Computed values

r2SCAN+D3(BJ) predicts that S8 Si3 Zr1 (P2/m) has a unit cell volume (Z = 1) of 231.3 Å³.

optB88-vdW gives C3 Ge1 Pb1 (R-3m) a unit cell volume (hexagonal axes) of 424.4 Å³ and a number of atoms in the cell of 30.

r²SCAN gives TiWRhCu (P4mm) a unit cell volume of 57.37 Å³ and a number of formula units Z of 1.

PBEsol gives Au1 La1 Sn1 Zn2 (Imm2) a unit cell volume of 212.0 Å³ and a number of atoms in the cell of 10.

r²SCAN predicts that Cl2 Co2 O4 Sr3 (I4/mmm) has a unit cell volume (22 atoms) of 356.4 Å³.

r2SCAN+rVV10 gives Ba2 Br1 Ir1 Pt1 (P-6m2) a unit cell volume (5 atoms) of 151.2 Å³.

HSE06 predicts that Ba1 Mg1 Si1 Sn2 (I-4m2) has a unit cell volume of 286.1 Å³ and a number of atoms in the cell of 10.

r2SCAN+U predicts that La7Cu16TaO32 (P2) has a unit cell volume of 656.9 Å³, a number of atoms in the cell of 56 and a volume per atom of 11.73 Å³.

PBEsol predicts that tin nitride (Sn3N4) (P31c) has a unit cell volume of 473.1 Å³ and a number of formula units Z of 4.

r²SCAN predicts that Ag3 Au2 Sn1 (C2) has a unit cell volume (12 atoms) of 219.1 Å³.

r²SCAN gives Rh3In3Ge4 (Im-3m) a unit cell volume (Z = 4) of 728.4 Å³ and a volume per atom of 18.21 Å³.

PBEsol gives Ga1 Hg1 In1 Te4 (I-4) a unit cell volume (Z = 2) of 455.9 Å³.